Li$_{4}$Ga$_{3}$Si$_{3}$O$_{12}$Cl (P-43n, No. 218) | r²SCAN | O quadrupolar coupling magnitude 4.16 MHz | highest NQR transition frequency for O 1.12 MHz | electric field gradient (EFG) V$_{zz}$ at chlorine nuclei 0.00 ×10²¹ V/m²